Computed values

We ran r²SCAN on In2Pt5S6 (P2_1/c) and found that its zz component of the In electric-field-gradient tensor in its principal axis system is 4.52 ×10²¹ V/m², its indium electric field gradient (EFG) asymmetry parameter is 0.69, its magnitude of e²qQ/h at the In site is 84.4 MHz and its maximum indium nuclear quadrupole resonance (NQR) frequency is 13.5 MHz.

When ZrSe (P6_3/mmc) is calculated with r²SCAN, the zz component of the Zr electric-field-gradient tensor in its principal axis system is -0.44 ×10²¹ V/m², the zirconium electric field gradient (EFG) asymmetry parameter is 0.00, the magnitude of e²qQ/h at the Zr site is 1.87 MHz, the maximum zirconium nuclear quadrupole resonance (NQR) frequency is 0.560 MHz, the zz component of the Se electric-field-gradient tensor in its principal axis system is 7.28 ×10²¹ V/m² and the selenium electric field gradient (EFG) asymmetry parameter is 0.00.

We ran r²SCAN on Ba5Ag2In (I4/mcm) and found that its zz component of the Ag electric-field-gradient tensor in its principal axis system is 6.33 ×10²¹ V/m², its silver electric field gradient (EFG) asymmetry parameter is 0.92, its zz component of the In electric-field-gradient tensor in its principal axis system is 1.31 ×10²¹ V/m², its indium electric field gradient (EFG) asymmetry parameter is 0.00, its magnitude of e²qQ/h at the In site is 24.5 MHz and its maximum indium nuclear quadrupole resonance (NQR) frequency is 4.09 MHz.

When SnK2O3 (Pnma) is calculated with r²SCAN, the zz component of the K electric-field-gradient tensor in its principal axis system is 1.79 ×10²¹ V/m², the potassium electric field gradient (EFG) asymmetry parameter is 0.40, the magnitude of e²qQ/h at the K site is 2.60 MHz, the maximum potassium nuclear quadrupole resonance (NQR) frequency is 1.34 MHz, the zz component of the Sn electric-field-gradient tensor in its principal axis system is -8.08 ×10²¹ V/m² and the tin electric field gradient (EFG) asymmetry parameter is 0.49.